Compound & Symmetry & System & Functional & Remark & Formation energy with Fermi level in mid gap [eV] \\
\hline
tetragonal rubidium sodium sulfide (RbNaS) & P4/nmm, No. 129 & Rb$_{\mathrm{i}}$ center, in the growth that favours it most & r²SCAN+rVV10 with HSE06 band edges & - & 0.75 \\
triclinic RbZn$_2$HP$_2$O$_8$ & P$\bar{1}$, No. 2 & Al$_{\mathrm{Zn}}$ center, site 2i at 0.11 0.12 0.77, in the growth that favours it most & r²SCAN with HSE06 band edges & - & 0.47 \\
Ga5P3Se3 & Pmm2 & P vacancy, site 1c at 0.5 0 0.75, in the growth that favours it most & r²SCAN with HSE06 band edges & further charges may be stable & 2.45 \\
rhombohedral SrZr$_4$As$_6$O$_{24}$ & R$\bar{3}$, No. 148 & Si$_{\mathrm{As}}$ center, in the growth that favours it most & r²SCAN with HSE06 band edges & further charges may be stable & 0.68 \\
monoclinic calcium cadmium tin selenide (CaCdSn$_2$Se$_4$) & P2/m, No. 10 & Li$_{\mathrm{Ca}}$ center, in the growth that favours it most & r²SCAN+rVV10 with HSE06 band edges & - & -0.11 \\
wurtz-stannite MgCu$_2$SiSe$_4$ & - & Cr$_{\mathrm{Mg}}$ center, in the growth that favours it most & r²SCAN with HSE06 band edges & further charges may be stable & 0.92 \\
CdZnSi2P4 & I-4 & Li on Cd's site, in the growth that favours it most & r²SCAN with HSE06 band edges & - & 0.32 \\
ZrO2 & Pca21 & N on O's site, site 4a at 0.13 0.43 0.36, in the growth that favours it most & r²SCAN with HSE06 band edges & further charges may be stable & 1.55 \\